Calculated properties

Task: estimate the DFT-r2SCAN result for CrPrB4 (Pbam).
Answer: convex hull distance ΔE_hull 0.0 meV atom⁻¹, DOS at EF 0.06 per eV per atom, bare Sommerfeld coefficient 0.78 mJ/(mol K²), volumetric mass density 6.09 g/cm³ and total magnetic moment μ_tot excluding 4f electrons 0.00 μB per formula unit

Task: estimate the DFT-r2SCAN result for InAuV4C2 (P-6m2).
Answer: convex hull distance ΔE_hull 57 meV atom⁻¹, atomisation energy per atom 5.41 eV per atom, DOS at EF 0.57 per eV per atom, bare Sommerfeld coefficient 10.80 mJ/(mol K²), volumetric mass density 8.77 g/cm³ and DFT+SOC formation energy -0.451 eV per atom

Q: What does DFT-r2SCAN give for NbNi2Sb (P63/mmc)?
A: The convex hull distance ΔE_hull is 86 meV atom⁻¹, the atomisation energy per atom is 4.82 eV per atom, the DOS at EF is 0.24 per eV per atom, the bare Sommerfeld coefficient is 2.24 mJ/(mol K²), the volumetric mass density is 9.25 g/cm³ and the DFT+SOC formation energy is -0.249 eV per atom.

Task: estimate the DFT-r2SCAN result for MoSi (P213).
Answer: convex hull distance ΔE_hull 107 meV atom⁻¹, atomisation energy per atom 5.47 eV per atom, DOS at EF 0.61 per eV per atom, bare Sommerfeld coefficient 2.90 mJ/(mol K²) and volumetric mass density 7.19 g/cm³

Q: What does DFT-r2SCAN give for Cu4La5P4O4Cl2 (I4/mmm)?
A: The convex hull distance ΔE_hull is 2 meV atom⁻¹, the atomisation energy per atom is 5.48 eV per atom, the DOS at EF is 0.22 per eV per atom, the bare Sommerfeld coefficient is 9.7 mJ/(mol K²) and the volumetric mass density is 5.94 g/cm³.

Task: estimate the r2SCAN+rVV10 result for Ti2MoTe6 (C2/m).
Answer: convex hull distance ΔE_hull 65 meV atom⁻¹, atomisation energy per atom 4.02 eV per atom, DOS at EF 0.35 per eV per atom, bare Sommerfeld coefficient 7.47 mJ/(mol K²), volumetric mass density 6.36 g/cm³ and DFT+SOC formation energy -0.588 eV per atom

Q: What does DFT-r2SCAN give for Pt5Pd2Hf (Fmmm)?
A: The convex hull distance ΔE_hull is 29 meV atom⁻¹, the atomisation energy per atom is 5.94 eV per atom, the DOS at EF is 0.87 per eV per atom, the bare Sommerfeld coefficient is 16.32 mJ/(mol K²), the volumetric mass density is 18.16 g/cm³ and the DFT+SOC formation energy is -0.558 eV per atom.

Q: What does DFT-r2SCAN give for Zn4Au2Sr (P42/mnm)?
A: The convex hull distance ΔE_hull is 8 meV atom⁻¹, the atomisation energy per atom is 2.50 eV per atom, the DOS at EF is 0.33 per eV per atom, the bare Sommerfeld coefficient is 5.39 mJ/(mol K²), the volumetric mass density is 9.43 g/cm³ and the DFT+SOC formation energy is -0.438 eV per atom.

Q: What does DFT-r2SCAN give for IrHf2Si2 (P4/mbm)?
A: The convex hull distance ΔE_hull is 0.0 meV atom⁻¹, the atomisation energy per atom is 6.88 eV per atom, the DOS at EF is 0.41 per eV per atom, the bare Sommerfeld coefficient is 4.85 mJ/(mol K²), the volumetric mass density is 12.45 g/cm³ and the DFT+SOC formation energy is -1.037 eV per atom.

Task: estimate the DFT-r2SCAN result for FeY3Ge3 (C2/m).
Answer: convex hull distance ΔE_hull 38 meV atom⁻¹, atomisation energy per atom 4.89 eV per atom, DOS at EF 0.42 per eV per atom, bare Sommerfeld coefficient 6.86 mJ/(mol K²) and volumetric mass density 6.07 g/cm³

Q: What does DFT-r2SCAN give for Y2Pd4GaSi3 (P-4m2)?
A: The convex hull distance ΔE_hull is 21 meV atom⁻¹, the atomisation energy per atom is 5.07 eV per atom, the DOS at EF is 0.47 per eV per atom, the bare Sommerfeld coefficient is 11.0 mJ/(mol K²) and the volumetric mass density is 7.25 g/cm³.

Q: What does DFT-r2SCAN give for CuPd6Ni5 (Immm)?
A: The convex hull distance ΔE_hull is 51 meV atom⁻¹, the atomisation energy per atom is 4.30 eV per atom, the DOS at EF is 1.11 per eV per atom, the bare Sommerfeld coefficient is 31.4 mJ/(mol K²) and the volumetric mass density is 10.62 g/cm³.

Task: estimate the r2SCAN+rVV10 result for Hf2GaTe (Cmcm).
Answer: convex hull distance ΔE_hull 0.0 meV atom⁻¹, atomisation energy per atom 5.48 eV per atom, DOS at EF 0.30 per eV per atom, bare Sommerfeld coefficient 2.84 mJ/(mol K²), volumetric mass density 10.68 g/cm³ and DFT+SOC formation energy -0.750 eV per atom

Q: What does DFT-r2SCAN give for LaPd5Sn2 (Immm)?
A: The convex hull distance ΔE_hull is 104 meV atom⁻¹, the atomisation energy per atom is 4.49 eV per atom, the DOS at EF is 0.60 per eV per atom, the bare Sommerfeld coefficient is 11.28 mJ/(mol K²), the volumetric mass density is 9.52 g/cm³ and the DFT+SOC formation energy is -0.620 eV per atom.

Task: estimate the DFT-r2SCAN result for Au2Y6C (P21/c).
Answer: convex hull distance ΔE_hull 5 meV atom⁻¹, atomisation energy per atom 4.96 eV per atom, DOS at EF 1.13 per eV per atom, bare Sommerfeld coefficient 24.03 mJ/(mol K²), volumetric mass density 6.80 g/cm³ and DFT+SOC formation energy -0.631 eV per atom

Task: estimate the r2SCAN+rVV10 result for Cu3Te4 (C2/m).
Answer: convex hull distance ΔE_hull 42 meV atom⁻¹, atomisation energy per atom 3.22 eV per atom, DOS at EF 0.42 per eV per atom, bare Sommerfeld coefficient 6.86 mJ/(mol K²), volumetric mass density 7.01 g/cm³ and DFT+SOC formation energy -0.016 eV per atom

Task: estimate the DFT-r2SCAN result for CrRa2H6 (Fm-3m).
Answer: convex hull distance ΔE_hull 0.0 meV atom⁻¹, atomisation energy per atom 2.69 eV per atom, DOS at EF 0.31 per eV per atom, bare Sommerfeld coefficient 6.57 mJ/(mol K²), volumetric mass density 5.95 g/cm³ and DFT+SOC formation energy -0.416 eV per atom

Task: estimate the r2SCAN+U result for Ta3NpBa4O12 (Im-3m).
Answer: convex hull distance ΔE_hull 79 meV atom⁻¹, DOS at EF 0.33 per eV per atom, bare Sommerfeld coefficient 15.6 mJ/(mol K²), volumetric mass density 8.62 g/cm³ and Fermi-level DOS including spin-orbit effects 0.30 per eV per atom

Q: What does DFT-r2SCAN give for YTaRh2 (P4/mmm)?
A: The convex hull distance ΔE_hull is 88 meV atom⁻¹, the atomisation energy per atom is 6.37 eV per atom, the DOS at EF is 0.78 per eV per atom, the bare Sommerfeld coefficient is 7.40 mJ/(mol K²), the volumetric mass density is 10.86 g/cm³ and the DFT+SOC formation energy is -0.636 eV per atom.

Task: estimate the r2SCAN+U result for PaCr4Zn3O12 (Im-3).
Answer: convex hull distance ΔE_hull 142 meV atom⁻¹, DOS at EF 0.35 per eV per atom, bare Sommerfeld coefficient 16.6 mJ/(mol K²), volumetric mass density 6.86 g/cm³ and DFT+SOC formation energy -2.316 eV per atom

Q: What does DFT-r2SCAN give for Ru4VZr3 (P4/mmm)?
A: The convex hull distance ΔE_hull is 63 meV atom⁻¹, the atomisation energy per atom is 6.42 eV per atom, the DOS at EF is 0.37 per eV per atom, the bare Sommerfeld coefficient is 6.88 mJ/(mol K²) and the volumetric mass density is 9.24 g/cm³.

Q: What does DFT-r2SCAN give for Y2PtCu3Ga4 (P-4m2)?
A: The convex hull distance ΔE_hull is 35 meV atom⁻¹, the atomisation energy per atom is 4.32 eV per atom, the DOS at EF is 0.46 per eV per atom, the bare Sommerfeld coefficient is 10.7 mJ/(mol K²), the volumetric mass density is 8.17 g/cm³ and the DFT+SOC formation energy is -0.618 eV per atom.

Q: What does DFT-r2SCAN give for GaZnTi6 (P4/mmm)?
A: The convex hull distance ΔE_hull is 10 meV atom⁻¹, the atomisation energy per atom is 4.28 eV per atom, the DOS at EF is 0.84 per eV per atom, the bare Sommerfeld coefficient is 15.84 mJ/(mol K²) and the volumetric mass density is 5.42 g/cm³.

Task: estimate the DFT-r2SCAN result for Pd9Mn2Y (P4/mmm).
Answer: convex hull distance ΔE_hull 18 meV atom⁻¹, atomisation energy per atom 4.48 eV per atom, DOS at EF 0.67 per eV per atom, bare Sommerfeld coefficient 18.8 mJ/(mol K²) and volumetric mass density 10.23 g/cm³